Calculated properties

At the DFT (PBEsol) level, Pt<sub>5</sub>Pd<sub>7</sub> in #8 shows a volume of 14.7 Å³/atom.
At the DFT (r2SCAN) level, Sc<sub>4</sub>NbCo<sub>5</sub> in #123 shows a mean Bader basin volume (Sc) of 10.8 Å³, a mean Bader basin volume (Nb) of 14.6 Å³ and a mean Bader basin volume (Co) of 19.3 Å³.